- Au8Zn2Ga (space group C2/m): r2SCAN meta-GGA worst-axis resistivity scaling figure of merit ρ0 × λ 14.2 ×10⁻¹⁶ Ω m²
- spinel mercury chromite: r2SCAN meta-GGA density ρ 7.47 g/cm³, decomposition energy ΔEd (compound minus competing phases) 46 meV per atom, atomisation energy per atom 4.52 eV/atom; vs measured: density = 7540 kg/m³, or 7.54 g/cm³ (cubic F)
- K2FeP2O7 (space group P-421m): r²SCAN+U distance to the convex hull 0.0 meV per atom, density ρ 2.82 g/cm³
- AuSi (space group C2/m): r2SCAN meta-GGA EFG tensor eigenvalue Vzz for Si -1.69 ×10²¹ V/m², η of the EFG at Si 0.02
- EuHo₂S₄ (space group Pnma): r2SCAN meta-GGA europium 5d occupation number per atom 1.3, europium 4f occupation number per atom 6.9, band center ε_4f − E_VBM of occupied Eu states -0.07 eV, holmium 5d occupation number per atom 1.8, sulfur 3p occupation number per atom 4.7, band center ε_3p − E_VBM of occupied S states -3.81 eV
- YWN₃ (space group R3c), 300 K: r2SCAN meta-GGA frequency at which the normalised accumulated lattice thermal conductivity reaches 50% 68 cm⁻¹, frequency at which the normalised accumulated lattice thermal conductivity reaches 90% 198 cm⁻¹
- Y₂Se₃ (diyttrium triselenide) (space group Fddd): DD-RSH-CAM with spin-orbit coupling theoretical bandgap 2.39 eV
- Ag₂CdSiSe₂S₂ (space group C2), Ni on the Cd site: r²SCAN with HSE06 band edges 0–0 transition energy for hole capture starting from charge state -1 1.23 eV, reorganisation energy λ for hole capture by a centre of charge -1 0.33 eV, average phonon energy for hole capture in charge state -1 20 meV, Huang–Rhys factor (lower bound) for hole capture in the -1 charge state 16.4, classical activation energy for non-radiative capture of a hole by the defect with charge -1 0.61 eV, peak emission energy Eem for hole capture at charge -1 (if radiative) 0.90 eV